We ran HSE06 with spin-orbit coupling on potassium thallium telluride (KTlTe2) [#140] and found that its calculated band-gap energy is 0.58 eV. When CsVCl2F [Cmcm] (transition: Néel) is calculated with PBE force theorem, mean field, the mean-field T_N from force-theorem exchange parameters is 585 K. We ran DFT (r2SCAN) on tantalum arsenide (TaAs2) [#139] (remark: doubtful: it includes the strain energy of another functional's geometry) and found that its ΔHf is -0.23 eV atom⁻¹. We ran DFT (PBE) on rock-salt ScP and found that its G is 64 GPa and its E is 157 GPa. When TaVW2 intermetallic [#123] is calculated with MACE-MPA-0 (machine-learned potential), the Hill shear modulus is 90.01 GPa, the VRH Young's modulus is 244.2 GPa, the C11 is 393.0 GPa, the C12 is 255.4 GPa, the C13 is 202.5 GPa and the C33 is 444.2 GPa. We ran PET-OMAD, quasi-harmonic to first order (on a structure that the potential relaxed and DFT didn't) on hafnium zirconium sulfide (HfZr2S) [#187] and found that its αL (directional avg., 300 K, ML potential) is 6.9 ×10⁻⁶ K⁻¹, its mean αL (ML potential, 300–1000 K) is 7.3 ×10⁻⁶ K⁻¹, its average Grüneisen parameter at 300 K from a machine-learning potential is 1.11, its lattice thermal expansion coefficient (1/a)(da/dT) at 300 K with an ML potential is 5.7 ×10⁻⁶ K⁻¹, its αb (300 K, MLIP) is 5.7 ×10⁻⁶ K⁻¹ and its αc (300 K, MLIP) is 9.2 ×10⁻⁶ K⁻¹. When Rb2NaNiF6 [I4/mmm] (bands: r2scan) is calculated with constrained RPA (on r²SCAN's bands without spin), the U_cRPA (frontier d bands) is 6.4 eV, the JH (cRPA, frontier d bands) is 0.49 eV, the U/W (cRPA, frontier d bands) is 2.77 and the ratio of the intersite electron-transfer energy cost to the hopping-induced orbital broadening is 17.70. When the (111) surface of ScAu2Ga intermetallic [#225] is calculated with r²SCAN+rVV10, the electron work function is 4.74 eV. When gadolinium bismuth aluminum oxide (GdBiAl2O6) [#146] is calculated with DFT (r2SCAN), the ΔHf is -2.90 eV atom⁻¹. We ran r²SCAN0 on perovskite CsCaCl3 and found that its calculated band-gap energy is 7.89 eV. We ran DFT (PBEsol) on TiMo2 intermetallic [#139] (keeping the WMo2 lattice) and found that its average DOS within approximately ±0.2 eV of the Fermi level is 0.797 states/eV per atom, its Fermi-surface average of vF is 4.872 10⁵ m/s, its isotropically averaged Drude plasma energy is 6.378 eV, its basal-plane Drude plasma energy ħω_p is 7.063 eV, its unscreened plasma frequency along c is 4.717 eV and its ρ × λ (directional average) is 7.284 10⁻¹⁶ Ω m². When zinc-blende GaP [#216] ((001) biaxial strain, ε = +0.8%) is calculated with GFN1-xTB (tight binding), the strain-induced change in total energy is 0.946 meV/atom and the mean in-plane stress (negative in compression) is 0.832 GPa. When B2 TiRu [Pm-3m] is calculated with DFT (PBE), the average DOS within approximately ±0.2 eV of the Fermi level is 0.259 states/eV per atom, the Fermi-surface average of vF is 7.054 10⁵ m/s, the isotropically averaged Drude plasma energy is 4.741 eV and the ρ × λ (directional average) is 15.35 10⁻¹⁶ Ω m². When CaZn(CO3)2 [#155] is calculated with hybrid DFT (HSE06), the V/N is 11.1 Å³ per atom. When Cs6Te2ClF [Fm-3m] is calculated with DFT (r2SCAN), the Eg^dir (r2SCAN starting bands) is 2.51 eV. We ran DFT (PBEsol) on NbWCo6 intermetallic [#187] and found that its lowest zone-center optical phonon frequency (negative if imaginary) is 123.6 1/cm, its phonon-limited in-plane resistivity ρab at 300 K is 17.21 uOhm cm, its c-axis ρe-ph at 300 K is 10.99 uOhm cm, its electron-phonon coupling constant λ is 0.213 and its 300 K electron mean free path is 8.420 nm.